Simulation summary

CsLiCrO4 (P21/c) was studied in DFT-r2SCAN, where its mean on-site interatomic force constant (IFC) for Cs equals 30 N/m, its mean on-site interatomic force constant (IFC) for Li equals 74 N/m, its mean on-site interatomic force constant (IFC) for Cr equals 1025 N/m and its mean on-site interatomic force constant (IFC) for O equals 266 N/m.
Within DFT-r2SCAN, the (100) surface of Ca6Cu2Sn7 (C2/m) (ending in Ca over Sn) is found to have a surface energy per unit area of 0.77 J m-2.
CaCo<sub>2</sub>P<sub>2</sub> (I4/mmm) was studied in DFT-r2SCAN, where its heat of formation equals -0.86 eV atom⁻¹.
orthorhombic Ca<sub>2</sub>Si (absolute temperature 600 K) was studied in DFT-r2SCAN, where its percentage ratio of third-order to harmonic forces under classical thermal sampling equals 25, its percentage contribution of four-phonon processes to the scattering of heat-carrying phonons equals 13 and its 100 × κ<sub>C</sub>/(κ<sub>P</sub> + κ<sub>C</sub>) equals 26.
Rh4ZnGa3 (Pmmm) was studied in DFT-r2SCAN, where its n(Rh 4d) per atom summed over filled states equals 8.5, its rhodium 4d band centre (filled states only, Fermi level at zero) equals -2.83 eV, its n(Zn 3d) per atom summed over filled states equals 10, its zinc 3d band centre (filled states only, Fermi level at zero) equals -7.33 eV, its n(Ga 4s) per atom summed over filled states equals 1.0 and its gallium 4s band centre (filled states only, Fermi level at zero) equals -7.96 eV.
FrRbNaSb (P-3m1) was studied in r²SCAN+rVV10, where its average volume of francium atoms by Bader partitioning equals 49.2 Å^3, its average volume of rubidium atoms by Bader partitioning equals 33.7 Å^3, its average volume of sodium atoms by Bader partitioning equals 14.3 Å^3 and its average volume of antimony atoms by Bader partitioning equals 75.2 Å^3.
Within r²SCAN+rVV10, Mg2InBi (P21/m) (remark: metallic, and in good metals electrons carry most of the heat) is found to have a bulk modulus divided by modulus of rigidity of 2.74, a P-wave velocity V<sub>P</sub> of 3.21 km/s, a transverse sound velocity of 1.59 km/s, a mean sound speed of 1.79 km/s, a Θ<sub>D</sub> of 181 K and a minimum lattice thermal conductivity of 0.41 W/m·K.
The (130) surface of BaCuScTe3 (Cmcm) (ending in Cu over Ba) was studied in r²SCAN+rVV10, where its mean in-plane tensile surface stress equals 0.6 N/m.